DFT results

Mo4NbTi (P-3m1, no. 164) was studied in DFT-HSE06, where its volume of the unit cell equals 94.50 Å³ and its number of atoms in the cell equals 6. HKN2Si (Pca21, no. 29) was studied in r²SCAN+rVV10, where its volume of the unit cell (20 atoms) equals 235.4 Å³. Within DFT-PBEsol, MgZnBi4Se8 (R3m) is found to have a volume of the unit cell (hexagonal axes) of 1201 Å³ and a number of formula units Z of 3. Within DFT-PBE, Cd4Te7Zn3 (Imm2, no. 44) is found to have a volume of the unit cell of 930.7 Å³ and a number of formula units Z of 2. Sr2CaCd (P4/mmm) was studied in DFT-r2SCAN, where its volume of the unit cell equals 165.0 Å³, its number of formula units Z equals 1 and its volume per atom equals 41.25 Å³. Within DFT-r2SCAN, GeMgMn2N (P4/mmm, no. 123) is found to have a volume of the unit cell (Z = 1) of 68.80 Å³. rutile SnO2 (P42/mnm) was studied in PBE+D3, where its volume of the unit cell (6 atoms) equals 75.99 Å³. N2OSc2V (P-3m1, no. 164) was studied in DFT-r2SCAN, where its volume of the unit cell (Z = 1) equals 63.30 Å³. AgBaSrZn (R3m, no. 160) was studied in HSE12+SOC, where its volume of the unit cell (hexagonal axes, Z = 3) equals 472.4 Å³. Within r²SCAN+rVV10, Al2Ge4O12 (P-1, no. 2) is found to have a volume of the unit cell of 226.3 Å³, a number of formula units Z of 1 and a volume per atom of 12.57 Å³. BaPbS2 (R-3m, no. 166) was studied in DFT-PBEsol, where its volume of the unit cell (hexagonal axes, 12 atoms) equals 346.9 Å³ and its volume per atom equals 28.91 Å³. Within r²SCAN+rVV10, Cu2Ge2MoTe5 (P-1, no. 2) is found to have a volume of the unit cell of 2057 Å³ and a number of formula units Z of 8.